Computed values

Sr10Ge6F (I-42m); r2SCAN; bulk modulus 35 GPa